First-principles data

According to DFT-r2SCAN, BaMg5Ga3 (Cmcm, orthorhombic) has a volume of the conventional unit cell (Z = 4) of 877.0 Å³ and a volume per atom of 24.36 Å³.
At the DFT-r2SCAN level, Cs4Rb2Zn2O5 (C2/m, monoclinic) shows a cell volume V (Z = 2) of 630.0 Å³ and a volume per atom of 24.23 Å³.
According to rev-vdW-DF2, ZrSSe (P3m1) has a volume of the unit cell of 71.82 Å³, a number of formula units Z of 1 and a volume per atom of 23.94 Å³.
According to DFT-r2SCAN, RbK2PrV2O8 (P-3m1) has a unit cell volume (14 atoms) of 247.2 Å³.
At the DFT-r2SCAN level, HfIrSi (P-62m, hexagonal) shows a conventional cell volume (9 atoms) of 140.8 Å³.
According to DFT-HSE06, CaGa2SiN4 (I-42m, tetragonal) has a unit cell volume of 187.1 Å³ and a number of atoms in the cell of 16.
According to DFT (LDA), ordered Mg0.5Hg0.5SnSb2 (I-4, tetragonal) has a unit-cell volume of 1600 Å³ and a number of atoms in the cell of 48.
According to optB88-vdW, CuCdZn2O4 (Pm, monoclinic) has a unit cell volume (8 atoms) of 102.6 Å³.
According to r2SCAN+rVV10, Ruddlesden–Popper Cs2PbI4 has a unit cell volume of 739.1 Å³ and a number of formula units Z of 2.
At the MACE-MPA-0 (machine-learned potential) level, TaNb4VN6 (P4/mmm, tetragonal) shows a volume of the conventional unit cell (Z = 1) of 128.9 Å³.
At the r2SCAN+U level, Li4FePtO6 (C2) shows a cell volume (24 atoms) of 214.1 Å³.
According to PET-OMat-S+D3(BJ) (machine-learned potential), ordered Mg0.125Zn0.875Se (I-42m, tetragonal) has a volume of the unit cell of 737.9 Å³ and a number of atoms in the cell of 32.
At the HSE06+D3 level, Ni3Sn4 (C2/m, monoclinic) shows a unit cell volume of 234.8 Å³ and a number of atoms in the cell of 14.
At the r2SCAN+rVV10 level, CsK2Bi (Fm-3m) shows a cell volume V of 655.7 Å³, a number of atoms in the cell of 16 and a volume per atom of 40.98 Å³.
According to PET-OMAD-S (machine-learned potential), ZrPtGe (Pnma, orthorhombic) has a unit-cell volume (Z = 4) of 201.2 Å³.
At the DFT-r2SCAN level, TaMo (Pm-3m, cubic) shows a unit cell volume of 33.22 Å³ and a number of formula units Z of 1.
According to DFT-r2SCAN, ScSn3 (Cmcm, orthorhombic) has a conventional cell volume of 395.0 Å³, a number of formula units Z of 4 and a volume per atom of 24.69 Å³.
According to r2SCAN+U, Mg3VO4 (Cmmm, orthorhombic) has a unit cell volume (16 atoms) of 152.2 Å³ and a volume per atom of 9.510 Å³.
At the DFT-r2SCAN level, ThMn2Al5 (Immm, orthorhombic) shows a cell volume (Z = 2) of 286.2 Å³.
According to vdW-DF-cx, lithium gallium oxide (LiGaO2) (Pna2_1, orthorhombic) has a unit-cell volume of 175.0 Å³ and a number of formula units Z of 4.
At the DFT-PBEsol level, thallous iodide (TlI) (F-43m, cubic) shows a unit-cell volume (Z = 4) of 461.9 Å³.
At the DFT-r2SCAN level, Cs2NaAlCl6 (Fm-3m, cubic) shows a unit cell volume (40 atoms) of 1085 Å³ and a volume per atom of 27.13 Å³.
According to DFT-r2SCAN, Co2Ni6Cu3 (R-3m, rhombohedral) has a unit-cell volume (hexagonal axes, Z = 3) of 354.8 Å³.
According to DFT-PBEsol, Y3Ru2Zn (P4/mmm, tetragonal) has a cell volume (Z = 1) of 119.6 Å³.
At the PBE+U level, Na4CuCoF8 (I4/mcm) shows a unit cell volume (56 atoms) of 766.6 Å³.
At the HSE06+D3 level, In2Al3Ga3Te4S4 (Cm, monoclinic) shows a cell volume V of 876.6 Å³, a number of formula units Z of 2 and a volume per atom of 27.39 Å³.
According to DFT-PBEsol, Hf2GeSiO8 (I-4, tetragonal) has a unit cell volume of 237.2 Å³ and a number of formula units Z of 2.
At the LAK level, HfRhAgSn (F-43m, cubic) shows a cell volume V (16 atoms) of 299.2 Å³ and a volume per atom of 18.70 Å³.
According to DFT-r2SCAN, Hf2WSi2 (P4/mbm, tetragonal) has a unit cell volume (Z = 2) of 165.0 Å³ and a volume per atom of 16.50 Å³.
According to PET-OMat-S (machine-learned potential), MgAgZn2 (I-4m2, tetragonal) has a unit-cell volume (Z = 2) of 134.0 Å³.
At the Stillinger-Weber (force field) level, CdHg2Se3 (P3m1, trigonal) shows a unit cell volume of 168.0 Å³ and a number of formula units Z of 1.
At the DFT-r2SCAN level, Co5Ni3 (Cmmm, orthorhombic) shows a unit cell volume (Z = 2) of 170.4 Å³ and a volume per atom of 10.65 Å³.